Simulation summary

Calculations on CaGa2Pd5 (Immm, no. 71) with r2SCAN meta-GGA yield a per-atom electron population of the occupied Pd(4d) states of 9.4, an occupied Pd 4d band center relative to the Fermi level of -2.97 eV, a per-atom electron population of the occupied Ga(4s) states of 1.3, an occupied Ga 4s band center relative to the Fermi level of -6.70 eV, a per-atom electron population of the occupied Ga(4p) states of 2.1 and an occupied Ga 4p band center relative to the Fermi level of -3.50 eV.
Calculations on N2NpRb (C2/m, no. 12) with r2SCAN meta-GGA yield a per-atom electron population of the occupied Rb(4p) states of 5.9, a DOS-weighted average of E − E_VBM over occupied Rb 4p states of -12.68 eV, a per-atom electron population of the occupied Np(6d) states of 1.8, a DOS-weighted average of E − E_VBM over occupied Np 6d states of -3.50 eV, a per-atom electron population of the occupied Np(5f) states of 3.9 and a DOS-weighted average of E − E_VBM over occupied Np 5f states of -1.29 eV.
With r²SCAN+U, we obtain for AgCu4F7 (Imm2) a per-atom electron population of the occupied Ag(4d) states of 9.9, a DOS-weighted average of E − E_VBM over occupied Ag 4d states of -2.49 eV, a per-atom electron population of the occupied Cu(3d) states of 9.4, a DOS-weighted average of E − E_VBM over occupied Cu 3d states of -3.18 eV, a per-atom electron population of the occupied F(2p) states of 5.7 and a DOS-weighted average of E − E_VBM over occupied F 2p states of -4.99 eV.
Calculations on Cl4CsCuTl (P21/m, no. 11) with r²SCAN+U+rVV10 yield a per-atom electron population of the occupied Cs(5p) states of 6.0, a DOS-weighted average of E − E_VBM over occupied Cs 5p states of -6.60 eV, a per-atom electron population of the occupied Tl(6s) states of 1.9, a DOS-weighted average of E − E_VBM over occupied Tl 6s states of -2.93 eV, a per-atom electron population of the occupied Tl(6p) states of 0.8 and a per-atom electron population of the occupied Cu(3d) states of 9.3.
With r2SCAN meta-GGA, we obtain for Ba2Mg16Zn (R3m, no. 160) a per-atom electron population of the occupied Ba(5p) states of 6.0, an occupied Ba 5p band center relative to the Fermi level of -13.74 eV, a per-atom electron population of the occupied Zn(3d) states of 10 and an occupied Zn 3d band center relative to the Fermi level of -7.05 eV.
Calculations on MnO6Sb2 (P321, no. 150) with r²SCAN+U yield a per-atom electron population of the occupied Mn(3d) states of 5.1, a DOS-weighted average of E − E_VBM over occupied Mn 3d states of -2.06 eV, a per-atom electron population of the occupied Sb(5s) states of 0.7, a DOS-weighted average of E − E_VBM over occupied Sb 5s states of -9.33 eV, a per-atom electron population of the occupied Sb(5p) states of 1.1 and a DOS-weighted average of E − E_VBM over occupied Sb 5p states of -5.89 eV.
With r²SCAN+rVV10, we obtain for Br2CsF (P4/mmm, no. 123) a per-atom electron population of the occupied Cs(5p) states of 6.0, a DOS-weighted average of E − E_VBM over occupied Cs 5p states of -6.45 eV, a per-atom electron population of the occupied Br(4p) states of 5.0, a DOS-weighted average of E − E_VBM over occupied Br 4p states of -1.89 eV, a per-atom electron population of the occupied F(2p) states of 5.7 and a DOS-weighted average of E − E_VBM over occupied F 2p states of -2.16 eV.
With r2SCAN meta-GGA, we obtain for GePd2 (P4/nmm, no. 129) a per-atom electron population of the occupied Pd(4d) states of 9.3, an occupied Pd 4d band center relative to the Fermi level of -3.64 eV, a per-atom electron population of the occupied Ge(4s) states of 1.5, an occupied Ge 4s band center relative to the Fermi level of -9.50 eV, a per-atom electron population of the occupied Ge(4p) states of 2.7 and an occupied Ge 4p band center relative to the Fermi level of -4.45 eV.
With r2SCAN meta-GGA, we obtain for In3Pt2Zr3 (P-62m, no. 189) a per-atom electron population of the occupied Zr(4d) states of 3.0, an occupied Zr 4d band center relative to the Fermi level of -2.74 eV, a per-atom electron population of the occupied Pt(5d) states of 8.8, an occupied Pt 5d band center relative to the Fermi level of -4.29 eV, a per-atom electron population of the occupied In(5s) states of 1.1 and an occupied In 5s band center relative to the Fermi level of -6.28 eV.
Calculations on Ca2GaSn (Amm2) with r2SCAN meta-GGA yield a per-atom electron population of the occupied Sn(5p) states of 3.7 and an occupied Sn 5p band center relative to the Fermi level of -1.83 eV.
With r2SCAN meta-GGA, we obtain for La2O7Ti2 (P21, no. 4) a per-atom electron population of the occupied O(2p) states of 4.8 and a DOS-weighted average of E − E_VBM over occupied O 2p states of -1.88 eV.
With r²SCAN+rVV10, we obtain for SrIF (P4/nmm) a per-atom electron population of the occupied I(5p) states of 5.7, a DOS-weighted average of E − E_VBM over occupied I 5p states of -0.95 eV, a per-atom electron population of the occupied F(2p) states of 5.8 and a DOS-weighted average of E − E_VBM over occupied F 2p states of -4.28 eV.
Calculations on Au3Ni5 (Cmmm, no. 65) with r2SCAN meta-GGA yield a per-atom electron population of the occupied Ni(3d) states of 8.9, an occupied Ni 3d band center relative to the Fermi level of -1.65 eV, a per-atom electron population of the occupied Au(5d) states of 9.7 and an occupied Au 5d band center relative to the Fermi level of -5.12 eV.
With r²SCAN+rVV10, we obtain for Rb2Cd5As4 (Cmcm) a per-atom electron population of the occupied Rb(4p) states of 6.0, a DOS-weighted average of E − E_VBM over occupied Rb 4p states of -12.00 eV, a per-atom electron population of the occupied Cd(4d) states of 10, a DOS-weighted average of E − E_VBM over occupied Cd 4d states of -8.84 eV, a per-atom electron population of the occupied As(4s) states of 1.8 and a DOS-weighted average of E − E_VBM over occupied As 4s states of -10.50 eV.
With r2SCAN meta-GGA, we obtain for Ir3La2NiSb4 (P-4m2, no. 115) a per-atom electron population of the occupied Ir(5d) states of 8.2, an occupied Ir 5d band center relative to the Fermi level of -2.94 eV, a per-atom electron population of the occupied Sb(5s) states of 1.5, an occupied Sb 5s band center relative to the Fermi level of -10.36 eV, a per-atom electron population of the occupied Sb(5p) states of 3.3 and an occupied Sb 5p band center relative to the Fermi level of -4.13 eV.
With r2SCAN meta-GGA, we obtain for Al4BaO7 (Pmn21, no. 31) a per-atom electron population of the occupied Ba(5p) states of 5.9, a DOS-weighted average of E − E_VBM over occupied Ba 5p states of -10.37 eV, a per-atom electron population of the occupied Al(3p) states of 0.7, a DOS-weighted average of E − E_VBM over occupied Al 3p states of -3.03 eV, a per-atom electron population of the occupied O(2p) states of 5.2 and a DOS-weighted average of E − E_VBM over occupied O 2p states of -2.00 eV.
With r²SCAN+U, we obtain for BiCr(SeO3)3 (P212121) a per-atom electron population of the occupied Bi(6s) states of 1.8, a DOS-weighted average of E − E_VBM over occupied Bi 6s states of -8.72 eV, a per-atom electron population of the occupied Bi(6p) states of 1.3, a DOS-weighted average of E − E_VBM over occupied Bi 6p states of -4.36 eV, a per-atom electron population of the occupied Cr(3d) states of 4.0 and a DOS-weighted average of E − E_VBM over occupied Cr 3d states of -2.12 eV.
With r2SCAN meta-GGA, we obtain for Na3In(PO4)2 (C2/m) a per-atom electron population of the occupied In(5s) states of 0.5, a DOS-weighted average of E − E_VBM over occupied In 5s states of -6.35 eV, a per-atom electron population of the occupied In(5p) states of 0.8, a DOS-weighted average of E − E_VBM over occupied In 5p states of -4.86 eV, a per-atom electron population of the occupied P(3p) states of 1.1 and a DOS-weighted average of E − E_VBM over occupied P 3p states of -4.92 eV.
With r2SCAN meta-GGA, we obtain for Lu2PbS4 (Pnma, no. 62) a per-atom electron population of the occupied Pb(6s) states of 1.9, a DOS-weighted average of E − E_VBM over occupied Pb 6s states of -6.71 eV, a per-atom electron population of the occupied Pb(6p) states of 1.4, a per-atom electron population of the occupied Lu(5d) states of 1.8, a per-atom electron population of the occupied Lu(4f) states of 14 and a DOS-weighted average of E − E_VBM over occupied Lu 4f states of -3.79 eV.
With r2SCAN meta-GGA, we obtain for As3Se5Y8 (R-3m, no. 166) a per-atom electron population of the occupied Y(4d) states of 2.1, a per-atom electron population of the occupied As(4s) states of 1.5, an occupied As 4s band center relative to the Fermi level of -11.62 eV, a per-atom electron population of the occupied As(4p) states of 3.9, an occupied As 4p band center relative to the Fermi level of -3.47 eV and a per-atom electron population of the occupied Se(4p) states of 4.7.
Calculations on Cu5La2Pd (Cmcm, no. 63) with r2SCAN meta-GGA yield a per-atom electron population of the occupied La(5d) states of 2.3, an occupied La 5d band center relative to the Fermi level of -2.58 eV, a per-atom electron population of the occupied La(4f) states of 0.2, an occupied La 4f band center relative to the Fermi level of -2.15 eV, a per-atom electron population of the occupied Pd(4d) states of 9.3 and an occupied Pd 4d band center relative to the Fermi level of -3.18 eV.
Calculations on Cs8In2O7 (P21/c, no. 14) with r²SCAN+rVV10 yield a per-atom electron population of the occupied Cs(5p) states of 5.9, a DOS-weighted average of E − E_VBM over occupied Cs 5p states of -7.93 eV, a per-atom electron population of the occupied In(5s) states of 0.7, a DOS-weighted average of E − E_VBM over occupied In 5s states of -5.12 eV, a per-atom electron population of the occupied In(5p) states of 0.9 and a DOS-weighted average of E − E_VBM over occupied In 5p states of -1.95 eV.
With r2SCAN meta-GGA, we obtain for LaZn13 (Fm-3c, no. 226) a per-atom electron population of the occupied La(5d) states of 3.1, an occupied La 5d band center relative to the Fermi level of -2.42 eV, a per-atom electron population of the occupied La(4f) states of 0.2, an occupied La 4f band center relative to the Fermi level of -1.84 eV, a per-atom electron population of the occupied Zn(3d) states of 10 and an occupied Zn 3d band center relative to the Fermi level of -8.08 eV.
With r²SCAN+rVV10, we obtain for FrNaHgSe2 (Cmme) a per-atom electron population of the occupied Hg(5d) states of 9.9, a DOS-weighted average of E − E_VBM over occupied Hg 5d states of -6.50 eV, a per-atom electron population of the occupied Se(4p) states of 5.1 and a DOS-weighted average of E − E_VBM over occupied Se 4p states of -1.00 eV.
With r2SCAN meta-GGA, we obtain for Ru3Rh6Pt2 (P-1) a per-atom electron population of the occupied Ru(4d) states of 7.1, an occupied Ru 4d band center relative to the Fermi level of -3.08 eV, a per-atom electron population of the occupied Rh(4d) states of 8.1, an occupied Rh 4d band center relative to the Fermi level of -3.15 eV, a per-atom electron population of the occupied Pt(5d) states of 8.8 and an occupied Pt 5d band center relative to the Fermi level of -4.12 eV.
Calculations on Rh5Sc2Te (Pbam, no. 55) with r2SCAN meta-GGA yield a per-atom electron population of the occupied Te(5p) states of 3.9 and an occupied Te 5p band center relative to the Fermi level of -5.75 eV.
Calculations on CsZn2CrBr8 (R-3) with r²SCAN+U+rVV10 yield a per-atom electron population of the occupied Cs(5p) states of 6.0, a DOS-weighted average of E − E_VBM over occupied Cs 5p states of -6.71 eV, a per-atom electron population of the occupied Zn(3d) states of 10, a DOS-weighted average of E − E_VBM over occupied Zn 3d states of -5.94 eV, a per-atom electron population of the occupied Cr(3d) states of 4.5 and a DOS-weighted average of E − E_VBM over occupied Cr 3d states of -2.72 eV.
Calculations on C5Ca4Co2Cr (C2/m, no. 12) with r2SCAN meta-GGA yield a per-atom electron population of the occupied Cr(3d) states of 5.0, an occupied Cr 3d band center relative to the Fermi level of -1.99 eV, a per-atom electron population of the occupied Co(3d) states of 8.0, an occupied Co 3d band center relative to the Fermi level of -1.39 eV, a per-atom electron population of the occupied C(2p) states of 3.5 and an occupied C 2p band center relative to the Fermi level of -4.44 eV.
Calculations on BaCrF5 (C2/c, no. 15) with r²SCAN+U yield a per-atom electron population of the occupied Ba(5p) states of 5.9, a DOS-weighted average of E − E_VBM over occupied Ba 5p states of -10.40 eV, a per-atom electron population of the occupied Cr(3d) states of 3.8, a DOS-weighted average of E − E_VBM over occupied Cr 3d states of -2.14 eV, a per-atom electron population of the occupied F(2p) states of 5.7 and a DOS-weighted average of E − E_VBM over occupied F 2p states of -3.45 eV.
Calculations on MgP4Rh6 (P-6m2, no. 187) with r2SCAN meta-GGA yield a per-atom electron population of the occupied Rh(4d) states of 8.2, an occupied Rh 4d band center relative to the Fermi level of -3.38 eV, a per-atom electron population of the occupied P(3p) states of 3.5 and an occupied P 3p band center relative to the Fermi level of -5.54 eV.
With r²SCAN+rVV10, we obtain for C18H6Ca3O12 (R-3, no. 148) a per-atom electron population of the occupied H(1s) states of 0.7, a DOS-weighted average of E − E_VBM over occupied H 1s states of -5.05 eV, a per-atom electron population of the occupied C(2p) states of 2.5, a DOS-weighted average of E − E_VBM over occupied C 2p states of -4.45 eV, a per-atom electron population of the occupied O(2p) states of 4.8 and a DOS-weighted average of E − E_VBM over occupied O 2p states of -2.64 eV.
Calculations on Pt2ScSi (Cmcm, no. 63) with r2SCAN meta-GGA yield a per-atom electron population of the occupied Sc(3d) states of 1.9, an occupied Sc 3d band center relative to the Fermi level of -2.67 eV, a per-atom electron population of the occupied Pt(5d) states of 9.0, an occupied Pt 5d band center relative to the Fermi level of -4.10 eV, a per-atom electron population of the occupied Si(3p) states of 3.0 and an occupied Si 3p band center relative to the Fermi level of -4.83 eV.